Within DD-RSH-CAM, a Pb-on-Bi substitution (PbBi) in Bi2(SeO3)3 (space group No. 14) (site multiplicity 4, Wyckoff letter e, coordinates 0.33 0.13 0.69) is found to have a transition level above valence band (+1/-1) of 1.77 eV and a transition level below conduction band (+1/-1) of 4.09 eV.
Within r²SCAN, the Y-Cu-In-Sn compound Y2Cu8InSn (space group No. 115) is found to have a mean energy of a set of vacancies of 0.14 eV.